compound	space group	functional	result
Mg3Rh2Ba	P6/mmm	HSE06	unit cell volume (6 atoms) 132.0 Å³; volume per atom 21.99 Å³
sodium monouranate (Na2UO4)	Cmmm	revPBE0	unit cell volume 237.2 Å³; number of formula units Z 2
LiNa2SbO4	P-6m2	PBEsol	volume of the conventional unit cell 103.7 Å³; number of formula units Z 1
AlIn2TiO6	R3	PBEsol	conventional cell volume (hexagonal axes) 325.9 Å³; number of atoms in the cell 30
Bi3Ga2AlRb3H3	R3	HISS+SOC	conventional cell volume (hexagonal axes, 36 atoms) 1003 Å³; volume per atom 27.85 Å³
ZrNb4N5	C2/m	PBEsol	cell volume 215.0 Å³; number of atoms in the cell 20
InKSiF6	P312	r²SCAN	unit cell volume 157.4 Å³; number of formula units Z 1
EuCaNCl	R3m	r²SCAN	cell volume V (hexagonal axes) 240.4 Å³; number of atoms in the cell 12
V4Mg2O9	P-1	r²SCAN+U	unit cell volume (30 atoms) 298.8 Å³; volume per atom 9.960 Å³
NiIr2Si2	P3m1	GAM	volume of the unit cell 148.6 Å³; number of formula units Z 2
Sc4Ba3O9	R-3	r²SCAN	unit cell volume (hexagonal axes, Z = 3) 695.7 Å³; volume per atom 14.49 Å³
PbF2	Fm-3m	r²SCAN+rVV10	volume of the unit cell (Z = 4) 204.6 Å³